First-principles data

Compound; Space group; Functional; Result
SnHgSe2; No. 115; LDA; "cell volume 127.8 Å³; number of formula units Z 1"
Zn2GeSiP4; I-4; r²SCANh; "cell volume 309.9 Å³; number of formula units Z 2; volume per atom 19.37 Å³"
BiB2AsO6; No. 1; r2SCAN; "cell volume 129.6 Å³; number of formula units Z 1"
Ta3Zr2NbN3; No. 8; MACE-MPA-0 (machine-learned potential); cell volume (18 atoms) 258.3 Å³